Calculations on orthorhombic ZnAl$_2$As$_4$ (space group Pna2$_1$, #33) (temperature: 300, bands: hse06, carriers: holes, doping: 19) with derived from HSE06 and from r²SCAN's bands fitted to HSE06's (with spin-orbit coupling) yield a calculated band gap with spin-orbit coupling of 1.87 eV.
With derived from HSE06 and from r²SCAN's bands with HSE06's correction to the gap (with spin-orbit coupling), we obtain for tetragonal AuCl (gold(I) chloride) (space group I4$_1$/amd, #141) a calculated band gap with spin-orbit coupling of 1.97 eV.
With DFT-HSE06, we obtain for K5Nb4SbO15 (space group Cm) a calculated band gap with spin-orbit coupling of 3.45 eV.
With derived from HSE06 and from r²SCAN's bands with HSE06's correction to the gap (with spin-orbit coupling), we obtain for tetragonal BeGa$_2$Te$_4$ (space group I$\bar{4}$, #82) a calculated band gap with spin-orbit coupling of 1.31 eV.